First-principles data

We ran HSE on monoclinic Cu2In2SeS3 (C2) and found that its conventional cell volume is 357.3 Å³ and its number of formula units Z is 2.
We ran r²SCAN on hexagonal BiCuO2 (P6_3/mmc) and found that its volume of the conventional unit cell (Z = 2) is 137.6 Å³.
When orthorhombic TiTaO4 (Cmmm) is calculated with GGA-PBEsol, the unit cell volume (Z = 2) is 133.5 Å³.
When rhombohedral strontium nitride iodide (R-3m) is calculated with r²SCAN, the unit cell volume (hexagonal axes) is 324.6 Å³ and the number of formula units Z is 3.
When CdTe (P6422) is calculated with GGA-PBE, the cell volume V (6 atoms) is 193.6 Å³.
We ran HSE on tetragonal Ni4SnSb (P4mm) and found that its volume of the conventional unit cell (6 atoms) is 84.95 Å³.
We ran revPBE+D3(BJ) on hexagonal Au3Cd (P6_3/mmc) and found that its cell volume V (Z = 2) is 139.6 Å³ and its volume per atom is 17.45 Å³.
We ran HSE on tetragonal LaYCdZn (P4mm) and found that its volume of the conventional unit cell (Z = 1) is 106.8 Å³.
When monoclinic C10H14Cl2N10O (P2/c) is calculated with r2SCAN+rVV10, the volume of the unit cell (74 atoms) is 722.2 Å³.
We ran HSEsol on α-copper indium selenide and found that its cell volume V (16 atoms) is 383.4 Å³.
We ran r2SCAN+rVV10 on monoclinic Hf2(CN2)N2 (C2/m) and found that its cell volume V is 204.1 Å³ and its number of atoms in the cell is 14.
We ran r²SCAN on orthorhombic Bi2Si2O7 (Aea2) and found that its unit cell volume (44 atoms) is 635.8 Å³.